At the r²SCAN+U level, potassium vanadium molybdenum oxide (KVMo<sub>2</sub>O<sub>8</sub>) [C2/c] shows an electron effective mass of 4.70 mₑ.